ZnPd3Sr4 (space group Pmm2) by DFT-r2SCAN => states at the Fermi level 0.52 per eV per atom
Mn9Ta2Hf (space group R-3m) by DFT-r2SCAN => states at the Fermi level 0.65 per eV per atom
Au3Pt2La4 (space group P-3m1) by DFT-r2SCAN => states at the Fermi level 0.65 per eV per atom
Sc4CoGa (space group C2/c) by DFT-r2SCAN => states at the Fermi level 0.68 per eV per atom
ytterbium nickel borocarbide (space group I4/mmm) by DFT-r2SCAN => states at the Fermi level 0.45 per eV per atom
CuBaSi (space group P213) by DFT-r2SCAN => states at the Fermi level 0.45 per eV per atom
PdNi2Nb2 (space group P4/mbm) by DFT-r2SCAN => states at the Fermi level 0.97 per eV per atom
Ba3Fe2PdO9 (space group P-3m1) by r2SCAN+U => states at the Fermi level 0.60 per eV per atom
Ru4SrB4 (space group P42/n) by DFT-r2SCAN => states at the Fermi level 0.78 per eV per atom
Ag3Bi3InSe8 (space group R-3m) by r2SCAN+rVV10 => states at the Fermi level 0.28 per eV per atom
Hg4Ni (space group Im-3m) by DFT-r2SCAN => states at the Fermi level 0.25 per eV per atom
Ir5Co (space group Cmmm) by DFT-r2SCAN => states at the Fermi level 0.80 per eV per atom
Al3Au4Y2 (space group Cmce) by DFT-r2SCAN => states at the Fermi level 0.34 per eV per atom
GaTiMg2 (space group P4/mmm) by DFT-r2SCAN => states at the Fermi level 0.22 per eV per atom
Sc3NiI3 (space group P21/m) by r2SCAN+rVV10 => states at the Fermi level 0.35 per eV per atom
ZnNi4 (space group R-3m) by DFT-r2SCAN => states at the Fermi level 1.00 per eV per atom
AlMn2Y (space group Pmc21) by DFT-r2SCAN => states at the Fermi level 0.30 per eV per atom
Zn8Pd2Ir (space group Immm) by DFT-r2SCAN => states at the Fermi level 0.30 per eV per atom
NbInSeS (space group P3m1) by DFT-r2SCAN => states at the Fermi level 0.39 per eV per atom
Y3Mg3Co (space group Fd-3m) by DFT-r2SCAN => states at the Fermi level 0.81 per eV per atom
Fe4Ni15Sn (space group P4/mmm) by DFT-r2SCAN => states at the Fermi level 0.57 per eV per atom
Ti2BC (space group Cmcm) by DFT-r2SCAN => states at the Fermi level 0.36 per eV per atom
YLa2S3 (space group I4/mmm) by DFT-r2SCAN => states at the Fermi level 0.54 per eV per atom
AlCo2Y5 (space group I4/mcm) by DFT-r2SCAN => states at the Fermi level 0.62 per eV per atom
Ag4SF2 (space group P21/m) by DFT-r2SCAN => states at the Fermi level 0.014 per eV per atom
TbOs2Si2 (space group I4/mmm) by DFT-r2SCAN => states at the Fermi level 0.50 per eV per atom
TaWIr6 (space group P4/mmm) by DFT-r2SCAN => states at the Fermi level 0.38 per eV per atom
Ti4Mo3Rh (space group Pmmm) by DFT-r2SCAN => states at the Fermi level 1.16 per eV per atom
Bi2MnHf6 (space group P-62m) by DFT-r2SCAN => states at the Fermi level 0.39 per eV per atom
terbium trihydride (space group Fm-3m) by DFT-r2SCAN => states at the Fermi level 0.061 per eV per atom
Ba4SnSb (space group I41/amd) by DFT-r2SCAN => states at the Fermi level 0.33 per eV per atom
dititanium nitride (space group P-3m1) by DFT-r2SCAN => states at the Fermi level 0.75 per eV per atom